| compound | space group | case | method | result |
|---|---|---|---|---|
| PaZn2I8 | C2/m, monoclinic | - | r²SCAN+rVV10 | energy above hull 56 meV/atom; cohesive energy 2.81 eV/atom; density 4.31 g/cm³; formation energy with spin-orbit coupling -0.807 eV/atom |
| Bi5InLa8 | I-4, tetragonal | - | r²SCAN+rVV10 | sizes of spin moments (with spin-orbit coupling, La) 0.20 μB; net spin moment (with spin-orbit coupling) 3.62 μB per formula unit |
| Ga2Pt4MnMg | C2/m, monoclinic | - | r²SCAN | mean Bader charge (Mg) 1.64 e; mean Bader charge (Mn) 1.03 e; mean Bader charge (Pt) -1.04 e; mean Bader charge (Ga) 0.75 e |
| AuKSe | Cmcm, orthorhombic | - | r²SCAN+rVV10 | hole mass (along c) 0.52 m_e; hole mass (along a) 0.98 m_e; hole mass (along b) 2.7 m_e |
| film of tetragonal Sn (110) on cubic ScPt (111), fit 3 | - | - | r²SCAN+rVV10 | work of separation 2.51 J/m²; shortest distance across 2.77 Å; contact potential 0.161 eV |
| AgAuP3 | C2/m | at 300 K | r²SCAN | lattice thermal conductivity within one 100 nm grain (a) 2.9 W/(m K); lattice thermal conductivity within one 100 nm grain (b) 1.5 W/(m K); lattice thermal conductivity within one 100 nm grain (c) 2.5 W/(m K) |
| Bi2Sr3Na3Sb | P-62m, hexagonal | - | r²SCAN+rVV10 | quadrupole coupling size (Sr) 29.3 MHz; highest NQR line (Sr) 4.88 MHz; field gradient Vzz (Bi) -3.65 ×10²¹ V/m²; field gradient's asymmetry (Bi) 0.00; quadrupole coupling size (Bi) 37.3 MHz; highest NQR line (Bi) 6.21 MHz |
| Co3FeNb2 | P63/mmc, hexagonal | - | r²SCAN | mean Bader basin volume (Nb) 14.4 Å³; mean Bader basin volume (Fe) 11.9 Å³; mean Bader basin volume (Co) 12.7 Å³ |
| Ti2Li3Na5S8 | C2/c, monoclinic | - | r²SCAN shifted to the HSE06 gap | onset of direct absorption at 1 per μm 3.48 eV; calculated onset above band gap 0.11 eV; onset of direct absorption at 10 per μm 3.68 eV; direct absorption at 589 nm 0.00 per μm; efficiency of an ideal solar cell 0.5 μm thick by direct absorption 1.3 % |
| In5AlP5Bi | P3m1, trigonal | - | GGA-PBEsol | formation energy -0.15 eV/atom |
| BiPd2Cu6Sb | P-6m2, hexagonal | - | PET-OMAD-S (machine-learned potential) | lowest optical phonon at the zone centre (negative if imaginary) -62.09 cm⁻¹ |
| HfTe | P4/nmm, tetragonal | - | r²SCAN+rVV10 | volume 24.7 Å³/atom |
| BeZnSe2 | Cm, monoclinic | - | r²SCAN | distance to the next valence band 0.07 eV |
| GaAgMg2Te4 | I-42m, tetragonal | +3% uniaxial strain along [001] | HSE | lowest optical phonon at the zone centre (negative if imaginary) 42.71 cm⁻¹ |
| CeThO4 | P4/mmm | - | r²SCAN shifted to the HSE06 gap | refractive index at long wavelengths 2.23; electronic permittivity 4.99; refractive index at 589 nm 2.33; birefringence at long wavelengths 0.002; birefringence at 589 nm 0.003; Abbe number 16 |
| ordered Cd0.8Zn0.2S | R3m, rhombohedral | - | r²SCAN | density 4.64 g/cm³; energy above competing phases 24 meV/atom; cohesive energy 2.87 eV/atom |
| NiPdB2O6 | R-3, rhombohedral | - | r²SCAN+U | bulk modulus 181 GPa |
| Ag2Fr3F9 | P-3m1, trigonal | - | r²SCAN shifted to the HSE06 gap | refractive index at long wavelengths 1.94; electronic permittivity 3.75; refractive index at 589 nm 2.19; birefringence at long wavelengths 0.051; birefringence at 589 nm 0.104; Abbe number 3.1 |
| Sn3Ti2Hf3 | P63/mcm, hexagonal | - | r²SCAN | states at the Fermi level per eV per atom of its element (Hf 5d) 0.55; states at the Fermi level per eV per atom of its element (Ti 3d) 1.02; states at the Fermi level per eV per atom of its element (Sn 5s) 0.004; states at the Fermi level per eV per atom of its element (Sn 5p) 0.065 |
| CuHfGe2 | P4/nmm, tetragonal | - | r²SCAN | mean on site force constant (Hf) 162 N/m; mean on site force constant (Cu) 103 N/m; mean on site force constant (Ge) 138 N/m |
| Ta2CoS6 | C2/m, monoclinic | - | r²SCAN+rVV10 | formation energy -0.93 eV/atom |
| Ag4Y3Sr | P4/mmm, tetragonal | - | r²SCAN | elastic constant (C11) 95.5 GPa; elastic constant (C12) 37.6 GPa; elastic constant (C13) 45.5 GPa; elastic constant (C33) 86.8 GPa; elastic constant (C44) 26.2 GPa; elastic constant (C66) 22.0 GPa |
| CaAuGa | Pnma | - | Ziman's formula (on r²SCAN's electron-phonon coupling, with PBEsol's spin-orbit correction) | rise of the phonon-limited resistivity with temperature at 300 K in r2SCAN, with any correction for spin-orbit coupling 0.349 % per K |
| Bi2CaTe4 | R-3m, rhombohedral | at 300 K | r²SCAN+rVV10 | median free path (heat carriers) 28 nm; median speed (heat carriers) 1.3 km/s; median lifetime (heat carriers) 21 ps |